| Compound | Symmetry | Case | Functional | Computed smallest direct gap [eV] |
|---|---|---|---|---|
| rhombohedral HfSeH<sub>2</sub> | R3m, No. 160 | under biaxial strain of -0.75% in the (0001) plane | DD-r2SCANH | 1.298 |
| ZrSnSe4 | P2/c | - | r2SCAN+D3(BJ) | 0.423 |